Calculated properties

ZrTi₂O₃ (P6̄2m) by r2SCAN+U → shear modulus G 124 GPa, modulus of elasticity 304 GPa